Calculated properties

We ran r2SCAN meta-GGA on Al₈SiO₁₄ (Pmc2₁, #26) and found that its highest polar longitudinal frequency is 1084 cm-1.

When the zinc gallium vanadium oxide ZnGaVO₄ (C2/m, #12) is calculated with r2SCAN+U and HSE06, the highest polar longitudinal frequency is 703 cm-1.

When C₂H₄Cl₂Pt (P1̄, #2) is calculated with r2SCAN and r2SCAN+rVV10, the highest polar longitudinal frequency is 3231 cm-1.

When the barium tantalum tungsten oxide Ba₄Ta₂WO₁₂ (R3m, #160) is calculated with r2SCAN meta-GGA, the highest polar longitudinal frequency is 885 cm-1.